First-principles data

CsCl-type YCd by r2SCAN => magnetic moment per formula unit 0.00 μB
ScZnGa (P-6m2) by r2SCAN => magnetic moment per formula unit 0.00 μB
K2ZnTe2 (Ibam) by r2SCAN => magnetic moment per formula unit 0.00 μB
PoBr3 (P-1) by r2SCAN+rVV10 => magnetic moment per formula unit 0.00 μB
NaVSiO4 (Cmcm) by r2SCAN => magnetic moment per formula unit 0.00 μB
CaFe4O6 (Cmcm) by r2SCAN+U => magnetic moment per formula unit 0.00 μB
SrGe2 (Pnma) by r2SCAN+rVV10 => magnetic moment per formula unit 0.00 μB
Tl2WO4 (C2) by r2SCAN => magnetic moment per formula unit 0.00 μB
Ga2Se5 (Pnn2) by r2SCAN+rVV10 => magnetic moment per formula unit 0.00 μB
InTi4Se8 (R-3m) by r2SCAN+rVV10 => magnetic moment per formula unit 0.00 μB
CoPdPtNi (Pm) by rVV10 (remark: another spin order may be lower) => magnetic moment per formula unit 3.23 μB
CrFeCo4 (P-1) by r2SCAN (remark: doubtful; another spin order may be lower) => magnetic moment per formula unit 5.80 μB
CsCl-type CaHg by r2SCAN => magnetic moment per formula unit 0.00 μB
rutile-type VF2 by PW91 (remark: other calculations of this phase find no net moment) => magnetic moment per formula unit 3.0 μB
CeP5O14 (P1) by r2SCAN (remark: the magnetic order is undecided) => magnetic moment per formula unit 1.0 μB
CoPt2Cu (R-3m) by PBEsol (remark: doubtful) => magnetic moment per formula unit 2.22 μB
CaNi4Ir (Cmmm) by r2SCAN => magnetic moment per formula unit 2.5 μB
BaGa2As2 (P21/c) by r2SCAN+rVV10 => magnetic moment per formula unit 0.00 μB
CsPb4LaF12 (C2) by r2SCAN => magnetic moment per formula unit 0.00 μB
AuHfTiO5 (P-1) by r2SCAN+U => magnetic moment per formula unit 0.00 μB
VWO5 (Amm2) by PBEsol (remark: another spin order may be lower) => magnetic moment per formula unit 0.74 μB
Ni3Ga4 (P4/mmm) by r2SCAN => magnetic moment per formula unit 0.00 μB
Mg3Ge3V2O12 (I212121) by r2SCAN+U => magnetic moment per formula unit 0.00 μB
LiAsF6·3H2O (P63mc) by r2SCAN+rVV10 => magnetic moment per formula unit 0.00 μB
CaEuBeO3 (C2/m) by r2SCAN (remark: the magnetic order is undecided) => magnetic moment per formula unit 7.00 μB
BaSbO2(OH)3 (P-1) by PBE => magnetic moment per formula unit 0.00 μB
Fe2Rh5Ir2 (P-1) by r2SCAN => magnetic moment per formula unit 0.00 μB
DyAl2Si2 (P-3m1) by HISS (remark: not the ground state) => magnetic moment per formula unit 5.12 μB
KCuFeF6 (Cc) by HSE06 => magnetic moment per formula unit 0.00 μB
Y2Cu2BeSi3 (Amm2) by r2SCAN => magnetic moment per formula unit 0.00 μB
Sc7SbS5 (Cmcm) by r2SCAN+rVV10 => magnetic moment per formula unit 0.00 μB
NiPtMn2 (I4/mmm) by WC (remark: not the ground state) => magnetic moment per formula unit 8.71 μB